* monoclinic W$_{4}$B$_{3}$ in C2/m: r²SCAN (remark: metallic, and in good metals electrons carry most of the heat) Pugh's ratio B/G 2.08, longitudinal sound velocity 5.86 km s⁻¹, shear wave velocity 3.17 km s⁻¹, average sound velocity 3.54 km s⁻¹, Debye temperature T$_{D}$ 467 K, theoretical minimum κ$_{L}$ 1.3 W m-1 K-1
* CuPS4 in C2/c: r2SCAN+rVV10 (remark: without LO-TO splitting) highest phonon wavenumber at q = 0 (without LO–TO splitting) 611 cm-1
* tetragonal Cu$_{2}$AsO$_{4}$ in I4$_{1}$/amd: r2SCAN+U unscreened Drude plasma energy 1.99 eV, minimum unscreened plasma energy over polarizations 0.39 eV, position of the lowest plasmon resonance 1.23 eV, energy width of the transparent range above the plasmon 1.08 eV, solar absorptance α$_{s}$ (opaque) 78 %, light transmittance τ$_{v}$ of a 10 nm layer 89 %
* monoclinic SnWO$_{4}$ in P2$_{1}$/c: r²SCAN EFG V$_{zz}$ (Sn) -16.4 ×10²¹ V/m², EFG asymmetry parameter η at the Sn site 0.12, EFG V$_{zz}$ (W) -16.9 ×10²¹ V/m², EFG asymmetry parameter η at the W site 0.35
* R-3c Ga2O3(01-12) on Cmc21 Si2N2O(110): r2SCAN+rVV10 ideal work of separation (W$_{sep}$) 3.17 J m-2, shortest film–substrate distance 1.67 Å, interfacial dipole -0.77 eV
* Ti5PdZn6 in Immm: r²SCAN magnetization M 0.08 μ_B/atom
* trigonal Rh$_{2}$SnS$_{3}$ in P$\bar{3}$m1: r²SCAN ε″ (interband, 0.5 eV) 41, ε″ (interband, 0.75 eV) 35, ε″ (interband, 1 eV) 34, ε″ (interband, 1.25 eV) 26, ε″ (interband, 1.5 eV) 18, ε″ (interband, 2 eV) 17
* hexagonal Sc$_{3}$CuIn$_{2}$Al$_{3}$ in P$\bar{6}$2m: PBEsol compression modulus 87 GPa
* tetragonal Zr$_{3}$GeO$_{8}$ in I$\bar{4}$2m, (001) surface plane: RPBE H adsorption energy (RPBE) 0.26 eV
* tetragonal Ti$_{4}$ON in I4$_{1}$md: r2SCAN+rVV10 formation energy -1.75 eV/atom
* orthorhombic MgAuO$_{2}$ in Cmmm: r²SCAN mean Mg on-site force constant 138 N/m, mean Au on-site force constant 346 N/m, mean O on-site force constant 197 N/m
* hexagonal K$_{2}$AgAuSe$_{2}$ in P$\bar{6}$m2: r²SCAN formation energy -0.80 eV/atom
* monoclinic Sb$_{4}$(P$_{2}$Se$_{6}$)$_{3}$ in P2$_{1}$/c, sulfur atom occupying a selenium lattice site (S$_\text{Se}$), crystallographic site 4e at (0.43, 0.14, 0.38), synthesis conditions most favoring the defect: r2SCAN+rVV10 with HSE06 band edges defect formation enthalpy with the Fermi energy at midgap -0.02 eV
* tetragonal ZrAg$_{4}$Zn$_{5}$ in P4/mmm: r²SCAN ε″ (interband, 3 eV) 12, ε″ (interband, 5 eV) 5.1
* orthorhombic LaYCo$_{10}$ in Pmmm: r2SCAN with spin–orbit coupling magnetocrystalline anisotropy coefficient 1.57 MJ/m³, E$_{MAE}$ 0.17 meV per magnetic atom, anisotropy field 3.7 T, magnetic hardness parameter 1.32, upper bound on (BH)_max 226 kJ/m³, μ₀M_spin 1.07 T
* tetragonal MnCoGa$_{2}$ in P4/mmm, (001) surface plane, top layer a half layer of Mn, then Ga: r²SCAN work function Φ 3.79 eV
* orthorhombic ZnSnSiO$_{5}$ in Pnma: r2SCAN+rVV10 magnetization M 0.00 μ_B/atom
* P$\bar{4}$m2 AlInP$_{2}$(100) [zincblende (110)] on I$\bar{4}$2d CdGeAs$_{2}$(110), coincidence cell 2: r2SCAN+rVV10 with HSE06 band edges (remark: this method missed its lab check) E$_{v}$(film) - E$_{v}$(substrate) -0.76 eV, E$_{c}$(film) - E$_{c}$(substrate) 0.98 eV
* tetragonal TaRu$_{3}$In$_{2}$ in P4/mmm: HSE06 volume 16.0 Å^3/atom
* monoclinic Co$_{3}$PdSb$_{8}$ in P2/m: r²SCAN n(Sb 5p) per atom summed over filled states 3.3, band center ε_5p − E$_{F}$ of occupied Sb states -3.18 eV
* orthorhombic NbNi$_{3}$ in Pmmn: r²SCAN EFG V$_{zz}$ (Nb) 3.71 ×10²¹ V/m², EFG asymmetry parameter η at the Nb site 0.17, Nb quadrupolar coupling constant C$_{Q}$ (absolute value) 28.7 MHz, highest-frequency Nb NQR line 4.78 MHz
* Fe2Pt4Cu3 in C2/m: r²SCAN average Bader volume per Fe atom 9.8 Å^3, average Bader volume per Pt atom 17.4 Å^3, average Bader volume per Cu atom 10.7 Å^3
* Y4Ge3S12 in R3c: r2SCAN shifted to the HSE06 gap n(0) 2.56, clamped-ion dielectric permittivity ε(∞) 6.53, real refractive index (589 nm) 2.71, optical birefringence (λ → ∞) 0.012, birefringence (λ = 589 nm) 0.009, Abbe value 13
* tetragonal Fe$_{3}$Pt$_{12}$Cu in P4/mmm: PBEsol (remark: not the ground state) elastic modulus C$_{13}$ 213.4 GPa, elastic modulus C$_{33}$ 347.5 GPa, elastic modulus C$_{44}$ 120.6 GPa, maximum site-projected spin moment 3.262 Bohr magnetons, isotropic Poisson ratio (VRH) 0.336, polycrystalline P-wave velocity 4.546 km s⁻¹
* tetragonal CsBe$_{4}$P$_{3}$ in P4/mmm: PBEsol formation energy -0.39 eV/atom
* orthorhombic AgCoPdO$_{4}$ in Imma: r2SCAN+U energy offset between the first and second valence bands 0.07 eV
* beta-Ga2O3 in C2/m, Ca on Ga's site next to Zn on Ga's site: PBE0 (remark: the host may rearrange around Ca_Ga–Zn_Ga(+1)) (0/1+) defect level above the top of the valence band 0.90 eV
* tetragonal La$_{5}$Zn$_{2}$Sb in I4/mcm, 121Sb Mössbauer spectrum: r²SCAN Sb IS vs. InSb 1.29 mm/s, e²qQ for Sb 6.13 mm/s, EFG V$_{zz}$ (Sb) -14.0 ×10²¹ V/m², EFG asymmetry parameter η at the Sb site 0.00
* orthorhombic La$_{4}$AuGe$_{3}$ in Pmm2: r²SCAN nearest-neighbour Ge–Ge distance 2.79 Å, Au–Ge nearest-neighbor distance 2.81 Å, La–Au nearest-neighbor distance 3.16 Å, La–Ge nearest-neighbor distance 3.17 Å
* orthorhombic BaSrMgP$_{2}$ in Cmc2$_{1}$: r2SCAN+rVV10 volume 28.3 Å^3/atom
* PtCo2CuRuAl5 in Cm: r²SCAN formation energy -0.47 eV/atom
* hexagonal YSeF in P6$_{3}$/mmc, (10$\bar{1}$0) surface plane, 7.0-Å-thick slab: HSE06 theoretical min. direct gap 3.418 eV